Q: What does LDA give for trigonal rhenium molybdenum oxide ReMo2O9 in P-3m1?
A: The unit-cell volume (Z = 1) is 159.7 Å³.

Q: What does PBEsol+D3(BJ) give for aluminate sodalite Al6Sr4O12S?
A: The unit-cell volume is 784.2 Å³ and the number of formula units Z is 2.

Q: What does PBE give for defect chalcopyrite Al2HgS4?
A: The unit-cell volume is 327.3 Å³ and the number of formula units Z is 2.

Q: What does r2SCAN give for Li2Mg2GeO5 in P21?
A: The unit-cell volume (20 atoms) is 221.2 Å³.

Q: What does PBEsol give for tetragonal Fe-Pt-Pd compound FePt3Pd12 in P4/mmm?
A: The unit-cell volume is 231.4 Å³, the number of atoms in the cell is 16 and the volume per atom is 14.46 Å³.

Task: estimate the r2SCAN result for zinc blende InP.
Answer: unit-cell volume 206.1 Å³ and number of atoms in the cell 8

Q: What does r2SCAN give for Hg4Ni4OF13 in F-43m?
A: The unit-cell volume is 1140 Å³, the number of formula units Z is 4 and the volume per atom is 12.95 Å³.

Task: estimate the rev-vdW-DF2 result for monoclinic SnGeSb4Te8 in C2/m.
Answer: unit-cell volume (28 atoms) 891.4 Å³

Q: What does HSE06 give for Ta2Nb6Co in Immm?
A: The unit-cell volume is 306.0 Å³, the number of atoms in the cell is 18 and the volume per atom is 17.00 Å³.

Q: What does r2SCAN+rVV10 give for orthorhombic Li2Si3O7 in Cmc2_1?
A: The unit-cell volume is 553.4 Å³, the number of formula units Z is 4 and the volume per atom is 11.53 Å³.

Task: estimate the HSE06 result for tetragonal AlBe7Cu16LaGe7Se32 in P-42m.
Answer: unit-cell volume (Z = 1) 1348 Å³

Task: estimate the PBE result for tetragonal Hf-Ga compound HfGa3 in I4/mmm.
Answer: unit-cell volume (Z = 4) 276.2 Å³ and volume per atom 17.26 Å³